DFT results

At the GFN1-xTB (tight binding) level, Nb6V [R-3] shows a unit cell volume (hexagonal axes) of 364.4 Å³ and a number of atoms in the cell of 21.